First-principles data

compound & space group & method & density of states within about 0.4 eV of the Fermi energy [states/eV per atom] & degree of spin polarisation around E$_{F}$ [%] & largest on-site spin moment [Bohr magnetons] \\
\hline
Fe6GaSi & P4/mmm & DFT (r2SCAN) & 0.715 & -42.90 & 2.595 \\